{"compound": "La3Rh2Cu4", "space_group": "C2/m", "method": "DFT (r2SCAN)", "mean Bader basin volume (La) [Å³]": 21.9, "mean Bader basin volume (Rh) [Å³]": 24.3, "mean Bader basin volume (Cu) [Å³]": 18.2}
{"compound": "PtNiCa2N", "space_group": "No. 123", "method": "DFT (r2SCAN)", "elastic constant C33 [GPa]": 312.4, "elastic constant C44 [GPa]": 35.07, "Drude plasma energy (mean over directions) [eV]": 3.538, "Drude plasma energy (in the basal plane) [eV]": 1.259, "Drude plasma energy (along c) [eV]": 5.863, "resistivity times mean free path, ρλ (mean over directions) [10⁻¹⁶ Ω m²]": 20.82}
{"compound": "CrAl3S6", "space_group": "No. 146", "system": "evaluated at temperature T = 600 K", "method": "DFT (r2SCAN)", "cubic forces at classical thermal displacements percent of harmonic": 22, "four phonon percent of heat carrying phonons scattering": 7, "tunnelling percent of conductivity": 16}
{"compound": "ordered Ba3Sb0.5P1.5", "space_group": "No. 11", "method": "r²SCAN+rVV10", "remark": "without LO-TO splitting", "highest zone-center phonon [cm⁻¹]": 244}
{"compound": "Ru3Rh", "space_group": "P-6m2", "method": "r²SCAN+rVV10", "density of states within about 0.4 eV of the Fermi level [states/eV per atom]": 0.897}
{"compound": "Ga2MnV", "space_group": "No. 216", "system": "cell parameters taken from VMnAl2", "method": "DFT (PBEsol)", "lowest optical phonon at the zone centre (negative if imaginary) [cm⁻¹]": 143.2}
{"compound": "Pmmn Cu3Sn(100) on R-3c InBO3(10-11)", "method": "r²SCAN+rVV10", "remark": "this method failed a lab check: work of separation", "work of separation [J/m²]": 0.860}
{"compound": "C10H4Cl4N2O2", "space_group": "No. 15", "system": "at a pressure of 6 GPa", "method": "vdW-DF-cx", "calculated band gap [eV]": 2.22}
{"compound": "HgYKS3", "space_group": "No. 63", "method": "r²SCAN+rVV10", "electron density of states mass [m_e]": 0.36, "effective density of conduction states at 300 K [per cm³]": 5.4e+18, "distance to the next conduction band [eV]": 0.89, "hole mass [m_e]": 1.2, "hole density of states mass [m_e]": 1.6, "effective density of valence states at 300 K [per cm³]": 5.2e+19}
{"compound": "PtNb2", "space_group": "No. 129", "method": "DFT (r2SCAN)", "remark": "without LO-TO splitting", "highest zone-center phonon [cm⁻¹]": 246}
{"compound": "BiSbAlS4Br", "space_group": "No. 8", "system": "-0.8% (001) biaxial strain", "method": "MACE-MPA-0+D3(BJ) (machine-learned potential)", "energy relative to the unstrained cell [meV/atom]": 0.798, "mean in-plane stress, positive in tension [GPa]": -0.685}
{"compound": "CrNaGe2O6", "space_group": "No. 15", "method": "r²SCAN+U", "electron mass (at 7° from a) [m_e]": 1.5, "electron mass (along b) [m_e]": 2.1, "electron mass (at 7° from the normal to the ab plane) [m_e]": 4.5}
{"compound": "Pt3Yb", "space_group": "No. 221", "method": "DFT (r2SCAN)", "electrons per atom (filled shells, Yb 5d)": 2.4, "band centre from the Fermi level (filled shells, Yb 5d) [eV]": -3.57, "electrons per atom (filled shells, Yb 4f)": 13.3, "band centre from the Fermi level (filled shells, Yb 4f) [eV]": -1.01, "electrons per atom (filled shells, Pt 5d)": 8.9, "band centre from the Fermi level (filled shells, Pt 5d) [eV]": -3.02}
{"compound": "Ta2K3AsSe11", "space_group": "No. 9", "method": "r²SCAN+rVV10", "mean Bader basin volume (K) [Å³]": 22.0, "mean Bader basin volume (Ta) [Å³]": 13.3, "mean Bader basin volume (As) [Å³]": 24.1, "mean Bader basin volume (Se) [Å³]": 32.0}
{"compound": "ZrSiO4", "space_group": "No. 141", "system": "Zr vacancy (VZr), in the growth environment that most promotes this defect", "method": "r²SCAN with HSE06 band edges", "formation energy with Fermi level at valence band top (charge +2) [eV]": 9.71, "formation energy with Fermi level at valence band top (charge 0) [eV]": 10.67, "formation energy with Fermi level at valence band top (charge -2) [eV]": 13.67, "formation energy with Fermi level at valence band top (charge -3) [eV]": 15.27, "formation energy with Fermi level at valence band top (charge -4) [eV]": 17.67}
{"compound": "ordered PtIn0.5Ga0.5", "space_group": "No. 59", "method": "DFT (r2SCAN)", "electrons per atom (filled shells, Pt 5d)": 9.0, "band centre from the Fermi level (filled shells, Pt 5d) [eV]": -3.50, "electrons per atom (filled shells, In 5s)": 1.2, "band centre from the Fermi level (filled shells, In 5s) [eV]": -5.76, "electrons per atom (filled shells, In 5p)": 1.8, "band centre from the Fermi level (filled shells, In 5p) [eV]": -3.82}